First-principles data

Within DFT-r2SCAN, Hf1 Ru1 Te1 (F4̄3m) is found to have a mean Bader effective charge QB of Hf of 1.60 e, a mean Bader effective charge QB of Ru of -1.13 e and a mean Bader effective charge QB of Te of -0.47 e.
Within r2SCAN+rVV10 with HSE06 band edges, rutile-type MgF₂(101) covered by Al(111) is found to have an electron injection barrier of 2.53 eV.
As3 Cd3 Ge1 Hg3 Rb1 S12 (R3) was studied in DFT-r2SCAN, where its B0 equals 27 GPa.
N2 S3 Y4 (C2/m) was studied in DFT-r2SCAN, where its r2SCAN-calculated gap in the absence of spin-orbit effects equals 1.74 eV.
Within DFT-r2SCAN, the Ti₂AlC/ZnS(001) contact is found to have an interfacial energy γ of -1.07 J m⁻².
the Ag2 Br4 Pb1 (110) surface (C2/m) (d_slab = 8.5 Å) was studied in DFT-r2SCAN, where its surface energy equals 0.1 J m⁻².
Ag1 Ba8 Sr2 (C2/m) was studied in DFT-r2SCAN, where its G equals 5.7 GPa, its modulus of elasticity equals 14.3 GPa, its transverse contraction ratio equals 0.25, its ρ equals 3.42 g/cm³, its bulk modulus equals 9.6 GPa and its AU equals 1.1.
RbNi2F6 (Fd-3m) was studied in r2SCAN+U, where its G equals 31.6 GPa, its modulus of elasticity equals 81.4 GPa, its transverse contraction ratio equals 0.29, its ρ equals 4.13 g/cm³, its bulk modulus equals 64.4 GPa and its AU equals 0.01.
Within DFT-r2SCAN, Co11 Ga5 Mn4 (R3̄m) is found to have a mean Bader effective charge QB of Mn of 0.53 e, a mean Bader effective charge QB of Co of -0.28 e and a mean Bader effective charge QB of Ga of 0.20 e.
Al1 Co1 Dy3 S7 (P6₃) was studied in DFT-r2SCAN, where its mean Bader effective charge QB of Dy equals 1.99 e, its mean Bader effective charge QB of Co equals 0.94 e, its mean Bader effective charge QB of Al equals 2.36 e and its mean Bader effective charge QB of S equals -1.32 e.
Within r2SCAN with HSE06 band edges, Ti substituting for Nb (Ti_Nb) in Li8 Nb7 O24 Ta1 (R3) (Wyckoff position 9b at (0.17, 0.83, 0.11)) (remark: further charges may be stable) is found to have a zero-phonon line for electron capture in charge state 0 of 3.95 eV, an E_rel (e⁻ capture at q = 0) of 1.25 eV, an average phonon energy for electron capture in charge state 0 of 60 meV, a lower-bound Huang-Rhys factor for capture of an electron by the defect with charge 0 of 20.9 and a free-to-bound emission peak (radiative electron capture, initial q = 0) of 2.71 eV.
Within DFT-HSE06, Cs2PdSe8 (I41/acd) is found to have a calculated VBM–CBM gap of 2.0 eV.
B2 La1 Mg1 Ni8 (P6/mmm) was studied in DFT-r2SCAN, where its reflectance at a wavelength of 450 nm equals 52 %, its reflectance at a wavelength of 550 nm equals 62 %, its reflectance at a wavelength of 633 nm equals 63 % and its reflectance at a wavelength of 650 nm equals 62 %.
Within DFT-r2SCAN, Ge4 Na3 Pt4 (I4̄3m) is found to have a calculated VBM–CBM gap of 0.0 eV.
Within MACE-MPA-0 (machine-learned potential), SnGeSeTe (R3m) is found to have a V/N of 29 Å3/atom.
Within DFT-r2SCAN, Au3 Br1 K1 Rb3 (R3̄m) is found to have a V/N of 34 Å3/atom.